| formula | space group | functional | remark | M_tot per f.u. [μ_B] |
|---|---|---|---|---|
| Be3NiCo2 | P-3m1, no. 164 | DFT (r2SCAN) | the magnetic order is undecided | 0.00 |
| InBiTe | Pnma, no. 62 | DFT (r2SCAN) | - | 0.00 |